Calculated properties

Task: estimate the r²SCAN result for monoclinic PaTiO4 (P2/c).
Answer: unsigned on-site spin magnetic moment (Ti, w/ SOC) 0.46 μ_B

Task: estimate the r²SCAN result for tetragonal CrPt9Al2 (P4/mmm).
Answer: unsigned on-site spin magnetic moment (Cr, w/ SOC) 3.12 μ_B